r2SCAN+rVV10 run on cubic BiRb₃ finished: conduction-band density-of-states effective mass = 0.11 m_0, effective density of states for electrons at T = 300 K = 9.7e+17 per cm³, energy offset of the second conduction band from the first = 1.82 eV, effective mass (holes) = 1.4 m_0, hole DOS effective mass = 6.3 m_0, effective density of states in the valence band at 300 K = 3.9e+20 per cm³
DFT-r2SCAN run on CsCm(SeO4)2 (space group P-3) finished: conduction-band density-of-states effective mass = 0.65 m_0, effective density of states for electrons at T = 300 K = 1.3e+19 per cm³, CB1–CB2 separation within the CBM spin channel = 0.35 eV, effective mass (holes) = 18 m_0, hole DOS effective mass = 18 m_0, effective density of states in the valence band at 300 K = 1.8e+21 per cm³